Calculated properties

PET-OMat-S (machine-learned potential) gives SiSn (R3m) a cell volume V (hexagonal axes) of 1511 Å³, a number of atoms in the cell of 54 and a volume per atom of 27.99 Å³.
r2SCAN meta-GGA gives NiCu$_{2}$ (I4/mmm) a unit-cell volume (Z = 2) of 66.21 Å³ and a volume per atom of 11.03 Å³.
mBEEF gives KCoSe2 (R3m) a unit cell volume (hexagonal axes, 12 atoms) of 257.4 Å³.
PET-OMat-S (machine-learned potential) predicts that C15 Laves phase TaV$_{2}$ has a unit cell volume of 363.2 Å³ and a number of atoms in the cell of 24.
vdW-DF-cx predicts that MoNb2S6 (R-3) has a volume of the unit cell (hexagonal axes, Z = 3) of 490.6 Å³ and a volume per atom of 18.17 Å³.
HISS gives TiVO4 (Pmn21) a unit-cell volume (12 atoms) of 130.4 Å³ and a volume per atom of 10.87 Å³.
WC predicts that K$_{2}$SiCl$_{6}$ (Fm-3m) has a cell volume of 889.3 Å³ and a number of atoms in the cell of 36.
r2SCAN+rVV10 predicts that cubic BaF2 (Fm-3m) has a cell volume V (Z = 4) of 234.1 Å³.
DFT (PBEsol) predicts that WN2 (P63/mmc) has a unit cell volume of 56.66 Å³ and a number of formula units Z of 2.
r2SCAN+rVV10 gives Ba$_{3}$Cu (Cmmm) a cell volume of 415.9 Å³ and a number of atoms in the cell of 8.
HSE06 hybrid DFT predicts that Sc$_{5}$Y$_{3}$N$_{8}$ (P4mm) has a conventional cell volume (Z = 1) of 201.8 Å³.
SevenNet-0 (machine-learned potential) predicts that Y3InN4 (R-3m) has a volume of the conventional unit cell (hexagonal axes) of 345.7 Å³ and a number of formula units Z of 3.
r2SCAN meta-GGA predicts that AgAu$_{3}$C$_{4}$N$_{4}$S$_{4}$ (Pm) has a volume of the conventional unit cell (16 atoms) of 310.6 Å³.
r2SCAN meta-GGA gives thorium diselenide (P-62m) a unit cell volume of 230.3 Å³ and a number of formula units Z of 3.
r2SCAN meta-GGA predicts that Na2CdSiO4 (I-42m) has a volume of the conventional unit cell (Z = 2) of 216.0 Å³.
r2SCAN meta-GGA predicts that zirconium diphosphide (P4/nmm) has a unit cell volume of 101.3 Å³ and a number of formula units Z of 2.
r2SCAN meta-GGA predicts that Fe6Al2B (P-62m) has a unit-cell volume of 103.7 Å³ and a number of atoms in the cell of 9.
r2SCAN+rVV10 gives Ag2BrCl (P4/mmm) a volume of the unit cell of 88.92 Å³ and a number of atoms in the cell of 4.
PET-OMat-S (machine-learned potential) gives SiC$_{7}$ (P-43m) a unit-cell volume of 55.53 Å³ and a number of formula units Z of 1.
r2SCAN meta-GGA predicts that Sr$_{3}$GeN$_{3}$ (R-3) has a unit cell volume (hexagonal axes, 42 atoms) of 795.1 Å³.
DFT (PBEsol) gives MgLa$_{2}$HfO$_{6}$ (R-3) a volume of the unit cell (hexagonal axes, 30 atoms) of 386.6 Å³.
PET-MAD-S 1.6 (machine-learned potential) gives Cs$_{2}$I$_{3}$BrF$_{2}$ (I4mm) a unit cell volume of 602.9 Å³ and a number of formula units Z of 2.
MACE-MPA-0 (machine-learned potential) predicts that W$_{2}$RuIr$_{4}$Cu (P3m1) has a unit cell volume of 115.9 Å³ and a number of formula units Z of 1.
r2SCAN+D3(BJ) gives Ga$_{3}$AlSb$_{2}$As$_{2}$ (Cm) a volume of the unit cell (16 atoms) of 407.0 Å³.